Computed values

| Compound | Symmetry | Method | Result |
|---|---|---|---|
| CuNi5 | #123 | BEEF-vdW | unit-cell volume 67.39 Å³; number of formula units Z 1 |
| SnAl2Zr | #25 | PET-OMat-S (machine-learned potential) | cell volume (Z = 1) 81.48 Å³ |
| Sr2CuTeO6 | I4/m | r2SCAN+U | volume of the unit cell (20 atoms) 251.2 Å³ |
| zinc blende GaSb | - | DFT-PBE | unit-cell volume (8 atoms) 243.5 Å³ |
| Ba2CdAs2 | Ibam | DFT-PBEsol | unit cell volume (Z = 4) 635.8 Å³ |
| Be2Ca3BaN4 | #38 | DFT-PBEsol | cell volume 314.7 Å³; number of formula units Z 2 |
| MgHfN2 | I-42d | DFT-r2SCAN | cell volume V (Z = 4) 223.3 Å³ |
| Mg2SSe | #141 | PET-OMat-S (machine-learned potential) | cell volume 309.9 Å³; number of formula units Z 4 |
| AlY3N | #221 | DFT-r2SCAN | cell volume V (Z = 1) 108.5 Å³; volume per atom 21.69 Å³ |
| half-Heusler PtScSb | #216 | DFT-r2SCAN | volume of the unit cell 256.3 Å³; number of formula units Z 4 |
| MnH2P4O12 | #14 | r2SCAN+U | unit cell volume (Z = 2) 447.3 Å³; volume per atom 11.77 Å³ |
| SrZnCuGe2 | I-4m2 | DFT-r2SCAN | volume of the conventional unit cell 191.7 Å³; number of formula units Z 2 |
| Al2Ni3Mn | #123 | PET-OMat-S (machine-learned potential) | unit-cell volume 72.53 Å³; number of formula units Z 1 |
| IrRu2 | #164 | PET-OMAD-S (machine-learned potential) | unit-cell volume (Z = 1) 40.76 Å³ |
| Ge3CSi12 | #119 | DFT-PBEsol | unit cell volume (32 atoms) 612.5 Å³; volume per atom 19.14 Å³ |
| Hg2Cd3Se5 | #160 | Stillinger-Weber (force field) | volume of the conventional unit cell (hexagonal axes, 30 atoms) 836.0 Å³; volume per atom 27.87 Å³ |